| Compound | Symmetry | Theory | Result |
|---|---|---|---|
| BaInSb | Pnma, #62 | r²SCAN+D3(BJ)-ATM | unit cell volume (12 atoms) 437.4 Å³ |
| AuCu2Al | F-43m, #216 | DFT-r2SCAN | unit cell volume (16 atoms) 219.3 Å³ |
| Sn3S2Se4 | R3, #146 | PBE+D3(BJ) | unit-cell volume (hexagonal axes, Z = 3) 663.3 Å³ |
| BaIr3B2 | P6/mmm, #191 | DFT-PBEsol | volume of the conventional unit cell (6 atoms) 83.91 Å³ |
| NaHfPS | R3m | DFT-HSE06 | cell volume V (hexagonal axes) 248.5 Å³; number of formula units Z 3; volume per atom 20.71 Å³ |
| LaLuCu2O2Se2 | P4mm, #99 | DFT-HSE06 | unit-cell volume 137.2 Å³; number of formula units Z 1 |
| In2AlGa5P6Bi2 | Pm, #6 | DFT-r2SCAN | unit-cell volume 389.4 Å³; number of formula units Z 1 |
| rock-salt tantalum(IV) carbide | - | DFT-PBEsol | volume of the conventional unit cell (8 atoms) 87.63 Å³ |
| copper(I) tetrathiophosphate | Pm, #6 | DFT-PBEsol | unit cell volume 137.5 Å³; number of atoms in the cell 8 |
| Sr2Ni3O8 | C2/m, #12 | DFT-HSE06 | unit cell volume 310.9 Å³; number of atoms in the cell 26 |
| HfVN2 | Pmmn, #59 | DFT-r2SCAN | unit cell volume (8 atoms) 80.60 Å³; volume per atom 10.07 Å³ |
| Ca2H2O2ClBr | P3m1 | DFT-r2SCAN | unit-cell volume 132.7 Å³; number of atoms in the cell 8; volume per atom 16.59 Å³ |
| Pd4GeSi | P4/mmm, #123 | DFT-r2SCAN | volume of the unit cell 95.38 Å³; number of formula units Z 1 |
| YCu4Al | Cmmm, #65 | DFT-r2SCAN | conventional cell volume (12 atoms) 180.8 Å³ |
| MoTc6N | R-3, #148 | DFT-r2SCAN | volume of the unit cell (hexagonal axes, 24 atoms) 320.4 Å³; volume per atom 13.35 Å³ |
| TiCrO4 | Pmn21, #31 | DFT-PBEsol | cell volume 128.3 Å³; number of formula units Z 2 |
| Ca3Re2N6 | I4/mmm | DFT-PBEsol | unit cell volume 282.5 Å³; number of atoms in the cell 22 |
| Ti2GaO | P63/mmc, #194 | DFT-PBEsol | unit cell volume (8 atoms) 100.0 Å³; volume per atom 12.50 Å³ |
| ScPdCuNi3 | R3m, #160 | DFT-PBEsol | unit-cell volume (hexagonal axes) 226.6 Å³; number of atoms in the cell 18 |
| Pt6Si2Ge | P-6, #174 | DFT-PBEsol | cell volume V 131.7 Å³; number of atoms in the cell 9 |
| MgTiS3 | R-3, #148 | PET-OMAD-S (machine-learned potential) | unit-cell volume (hexagonal axes, 30 atoms) 560.8 Å³; volume per atom 18.69 Å³ |
| Ti4NbN5 | R-3m, #166 | DFT-r2SCAN | conventional cell volume (hexagonal axes, 30 atoms) 291.9 Å³ |
| WMo2C3 | P-6m2, #187 | DFT-r2SCAN | cell volume V 62.19 Å³; number of formula units Z 1 |
| Pb5C4Ge | I-4m2, #119 | MS-B86bl | conventional cell volume (20 atoms) 429.8 Å³; volume per atom 21.49 Å³ |
| LiCu2P2 | I4/mmm, #139 | DFT-r2SCAN | cell volume V (10 atoms) 141.2 Å³; volume per atom 14.12 Å³ |
| CuGaCl4 | I-4, #82 | DFT-PBE | unit cell volume 347.3 Å³; number of atoms in the cell 12; volume per atom 28.94 Å³ |
| barium fluorotitanate | R-3m, #166 | PET-MAD-S 1.6 (machine-learned potential) | unit cell volume (hexagonal axes) 343.5 Å³; number of formula units Z 3 |
| Sc2AlN3 | C2/m | DFT-PBE | volume of the unit cell (Z = 4) 254.3 Å³ |
| C15H13Cl3N3NdO | P-1, #2 | r²SCAN+rVV10 | cell volume V 810.0 Å³; number of formula units Z 2 |
| ZnSnSbP | Cc | r²SCAN+rVV10 | unit cell volume 421.9 Å³; number of formula units Z 4; volume per atom 26.37 Å³ |
| nickel tungsten oxide | Cmcm, #63 | r²SCAN+U | volume of the unit cell (Z = 4) 307.9 Å³ |
| 2H-silver indium oxide | - | r²SCAN+rVV10 | unit-cell volume (Z = 2) 116.6 Å³ |